Calculated properties

compound, space group, case, theory, remark, result
Sr₂ScPuO₆, P2₁/c, -, r²SCAN, -, ΔE_hull 0.0 meV/atom; crystal binding energy relative to isolated atoms 6.17 eV/atom; volumetric mass density 6.56 g cm⁻³; ΔEf with SOC -3.415 eV/atom
indium(II) sulfide, P-6m2, p-type carriers, HSE06+SOC, -, thermoelectric power at 900 K and a carrier density of 1e+18 cm⁻³ 604 μV K⁻¹; thermoelectric power at 900 K and a carrier density of 1e+19 cm⁻³ 406 μV K⁻¹; thermoelectric power at 900 K and a carrier density of 1e+20 cm⁻³ 214 μV K⁻¹
Ni₆CuSn, P-6m2, -, r²SCAN, -, volume 11.7 Å^3/atom
Al₂SnAs₂, R3m, -, r2SCAN+rVV10, -, volumetric mass density 4.29 g cm⁻³; decomposition energy ΔEd (compound minus competing phases) 112 meV/atom; crystal binding energy relative to isolated atoms 3.79 eV/atom; DOS at the Fermi level 0.10 per eV per atom
IrP2, P21/c, electrons, HSE06+SOC, -, peak τ-scaled power factor σS²/τ at 300 K 4.1 ×10¹⁰ W/(m K² s); peak τ-scaled power factor σS²/τ at 600 K 11 ×10¹⁰ W/(m K² s); peak τ-scaled power factor σS²/τ at 900 K 22 ×10¹⁰ W/(m K² s)
TiW2Mn, P4/nmm, -, r2SCAN-L, doubtful: it includes the strain energy of another functional's geometry, formation energy from the elements -0.09 eV/atom
Ga3AlSb2P2, Cmm2, -, PBEsol, -, "minimum optical phonon frequency ω_min at the Γ point (imaginary modes negative) 61.69 cm-1; lattice thermal conductivity at 300 K, averaged over x, y and z 18.72 W/m-K; mean κ_lat of the monoisotopic crystal at T = 300 K 19.16 W/m-K"
CsLaMgTe₃, Cmcm, -, r2SCAN+rVV10, -, DOS-weighted average of E − E_VBM over occupied Te 5s states -9.82 eV; number of 5p electrons per tellurium atom in filled states 4.9; DOS-weighted average of E − E_VBM over occupied Te 5p states -1.32 eV